r²SCAN shifted to the HSE06 gap gives rhombohedral Li8ReO6 (space group R-3, no. 148) a long-wavelength refractive index of 1.83, an electronic part of the relative permittivity (εel) of 3.36, a real refractive index (589 nm) of 1.87, a zero-frequency electronic birefringence Δn(0) of 0.032, a birefringence at a wavelength of 589 nm of 0.038 and an Abbe coefficient of 30.

r²SCAN+rVV10 shifted to the HSE06 gap predicts that tetragonal C8H9CuF8N4Sb (space group P4/nmm, no. 129) has a long-wavelength refractive index of 1.63, an electronic part of the relative permittivity (εel) of 2.67, a real refractive index (589 nm) of 1.66, a zero-frequency electronic birefringence Δn(0) of 0.072, a birefringence at a wavelength of 589 nm of 0.072 and an Abbe coefficient of 33.

r²SCAN+rVV10 shifted to the HSE06 gap gives C7H8Br2Pd (space group Pnma) a long-wavelength refractive index of 1.97, an electronic part of the relative permittivity (εel) of 3.90, a real refractive index (589 nm) of 2.06, a zero-frequency electronic birefringence Δn(0) of 0.258, a birefringence at a wavelength of 589 nm of 0.323 and an Abbe coefficient of 13.

r²SCAN shifted to the HSE06 gap gives tetragonal K4CdV5O15Cl (space group P4, no. 75) a long-wavelength refractive index of 1.87, an electronic part of the relative permittivity (εel) of 3.51, a real refractive index (589 nm) of 1.93, a zero-frequency electronic birefringence Δn(0) of 0.019, a birefringence at a wavelength of 589 nm of 0.001 and an Abbe coefficient of 20.